DFT-PBE predicts that the (1 0 0) surface plane of In1 N4 Sc1 Y2 in I4/mmm, tetragonal (film thickness 4.8 Å) has a surface energy of 0.8 J/m2.

MACE-MPA-0 (machine-learned potential) predicts that the (100) surface of ZrO2 in Pca21 (5.3 Å film) has a surface energy of 0.9 J/m2. Experiment gives ZrO2 (amorphous) a mean surface energy of 0.7 J/m² (surface enthalpy, derived from experimental data).